Simulation summary

1. HgZn2S2Se [Imm2, orthorhombic]: LDA (remark: doubtful: it includes the strain energy of another functional's geometry) formation enthalpy -0.54 eV/atom